Calculated properties

Q: What does r2SCAN+rVV10 give for RuCu₃Al₄ (P4/mmm)?
A: The cell volume V (Z = 1) is 103.7 Å³.

Task: estimate the WC result for TiMoRu₂ (P4/mmm).
Answer: unit cell volume 57.44 Å³ and number of atoms in the cell 4

Task: estimate the r²SCAN result for SrYAgS₂Se (Cmcm).
Answer: conventional cell volume (Z = 4) 585.4 Å³

Q: What does r2SCAN+rVV10 give for Sb2As3Se9 (P21/c)?
A: The unit cell volume is 1581 Å³ and the number of atoms in the cell is 56.

Task: estimate the r²SCAN result for GdBi₁₅O₁₆(SO₃)₈ (P1).
Answer: unit cell volume 906.9 Å³ and number of formula units Z 1

Q: What does r2SCAN+rVV10 give for BiGeNbSe6 (P1)?
A: The unit cell volume (Z = 4) is 1001 Å³ and the volume per atom is 27.81 Å³.

Q: What does r²SCAN give for BaV₃O₈ (C2/m)?
A: The cell volume V (24 atoms) is 363.2 Å³ and the volume per atom is 15.13 Å³.

Task: estimate the r²SCAN result for KCN (P63mc).
Answer: volume of the unit cell (6 atoms) 185.5 Å³

Q: What does GGA-PBE give for NaKH2S2 (Pccm)?
A: The unit-cell volume is 298.3 Å³ and the number of formula units Z is 2.

Task: estimate the r2SCAN+rVV10 result for BiAuSe2 (R-3m).
Answer: conventional cell volume (hexagonal axes, Z = 3) 286.2 Å³ and volume per atom 23.85 Å³

Task: estimate the PET-MAD-S 1.6 (machine-learned potential) result for In₃Ga₂P₃SbAs (Pm).
Answer: cell volume 514.3 Å³ and number of formula units Z 2

Task: estimate the r²SCAN result for Ca3Cu7Al2 (R-3m).
Answer: conventional cell volume (hexagonal axes, 36 atoms) 594.7 Å³ and volume per atom 16.52 Å³

Task: estimate the r²SCAN result for cubic zirconium nitride.
Answer: unit-cell volume 96.47 Å³ and number of atoms in the cell 8

Q: What does GGA-PBE give for rock-salt strontium oxide?
A: The unit cell volume is 141.0 Å³ and the number of atoms in the cell is 8.

Task: estimate the r²SCAN result for PdNiZn₂ (Pmmm).
Answer: volume of the unit cell (4 atoms) 51.06 Å³ and volume per atom 12.77 Å³

Q: What does PET-MAD-S 1.6 (machine-learned potential) give for In₂AgAuAs₄ (P-1) (remark: doubtful: it relaxed to a cell whose proportions differ from the given one's by over 8%)?
A: The unit cell volume is 182.2 Å³, the number of formula units Z is 1 and the volume per atom is 22.78 Å³.

Task: estimate the HSE result for Ba₃Ti₂Ta₂O₁₂ (Pn-3m).
Answer: unit-cell volume (Z = 2) 505.8 Å³ and volume per atom 13.31 Å³

Q: What does r²SCAN give for Au2InGa (P21/m)?
A: The cell volume (8 atoms) is 156.1 Å³ and the volume per atom is 19.51 Å³.

Task: estimate the optB88-vdW result for zirconium tetrachloride (P2/c).
Answer: cell volume (Z = 2) 269.1 Å³ and volume per atom 26.91 Å³

Q: What does r²SCAN give for CaMg₆O(AsO₄)₄ (R-3m)?
A: The volume of the conventional unit cell (hexagonal axes) is 956.8 Å³ and the number of atoms in the cell is 84.

Q: What does r2SCAN+U give for rhombohedral perovskite LaNiO₃?
A: The unit cell volume (hexagonal axes) is 341.4 Å³, the number of atoms in the cell is 30 and the volume per atom is 11.38 Å³.

Q: What does r²SCAN give for Y₇Ta₃O₁₈ (P-1)?
A: The unit cell volume is 714.6 Å³, the number of formula units Z is 2 and the volume per atom is 12.76 Å³.

Q: What does PET-OMat-S (machine-learned potential) give for Nb₂Si₂BiSb (P4mm)?
A: The conventional cell volume (Z = 1) is 115.5 Å³ and the volume per atom is 19.24 Å³.

Q: What does r²SCAN give for fluorite-type platinum dialuminide?
A: The unit cell volume is 205.8 Å³ and the number of atoms in the cell is 12.